Calculated properties

crystal, space group, system, theory, remark, result
KNaZrCl6, P-31c, -, r2SCAN+rVV10, -, in-plane electron effective mass m*_ab 15 m_e; m_e*[001] 21 m_e
Rb2LaPaS4, P2/m, -, r2SCAN+rVV10, -, mean atomic volume 29.0 Å3/atom
BiSbIn2O6, Pmn21, -, r²SCAN, -, lowest zone-center optical phonon frequency (negative if imaginary) 75.40 1/cm; average electronic part of the relative permittivity 5.537; long-wavelength index of refraction (isotropic average) 2.353
LiNbSe3, Cc, -, r2SCAN shifted to the HSE06 gap, -, direct absorption edge (α = 10 μm⁻¹) 1.73 eV; η_max of an ideal 0.5 μm thick solar cell (direct transitions only) 29.6 %
BaMgAsBr, P4/nmm, -, PBEsol, -, lowest zone-center optical phonon frequency (negative if imaginary) 47.14 1/cm; average electronic part of the relative permittivity 7.322; long-wavelength index of refraction (isotropic average) 2.706
ZnGa2S4, P-42m, positive charge carriers (holes), HSE06 with spin–orbit coupling, -, "S (900 K, doping 1e+18 cm⁻³) 792 μV K⁻¹; S (900 K, doping 1e+19 cm⁻³) 593 μV K⁻¹; S (900 K, doping 1e+20 cm⁻³) 396 μV K⁻¹; S (900 K, doping 1e+21 cm⁻³) 209 μV K⁻¹"
MgMo0.65W0.35O4, P2/c, random-alloy phase, HSE06, -, theoretical SOC-corrected band gap 4.11 eV; theoretical min. direct gap 4.13 eV; theoretical bowing constant of the band gap 0.73 eV
La3AlO, Pm-3m, -, AM05, -, DOS within ~0.4 eV of E_F 0.682 states/eV per atom
In4Bi3Te, P4mm, -, r2SCAN+rVV10, -, B_0 32 GPa
MgMoF5, C2/c, "neutral fluorine vacancy (site 3 of 3), 28-atom host supercell", r²SCAN, not the ground state, theoretical largest eigenvalue gap in the neighborhood of the Fermi level 1.652 eV; theoretical energy gap between occupied and unoccupied states 1.652 eV
Ga4NSb3, Pmm2, -, HSEsol, -, lowest zone-center optical phonon frequency (negative if imaginary) -52.68 1/cm
WMoTeSe3, P3m1, -, r²SCAN, -, r²SCAN energy gap without spin-orbit interaction 0.63 eV